According to r2SCAN+rVV10, Si₂OS₃ (space group P3̄1m, trigonal) has a frequency of the highest optical mode at q = 0 neglecting LO–TO splitting of 1164 cm-1, a position of the strongest Raman peak between 120 and 400 cm⁻¹ of 304 cm-1, a Raman scattering efficiency of the strongest peak in the 120–400 cm⁻¹ range of 599.1 10⁻⁹ per cm and steradian, an integrated intensity of the strongest Raman peak between 120 and 400 cm⁻¹ relative to the whole spectrum of 53 % and a combined scattering efficiency of all Raman peaks from 120 to 400 cm⁻¹ (longitudinal optical phonons omitted) of 967.4 10⁻⁹ per cm and steradian.

According to r2SCAN+U, ZnNiF₅ (space group C2/c, monoclinic) has a frequency of the highest optical mode at q = 0 neglecting LO–TO splitting of 644 cm-1, a strongest IR peak intensity normalized to the sum of all IR intensities of 32 %, an IR intensity of the strongest mode of 581 km/mol per formula unit, a total integrated infrared absorption intensity per unit volume of 22.07 km/mol per Å³ and a wavenumber of the most intense infrared absorption band of 630 cm-1.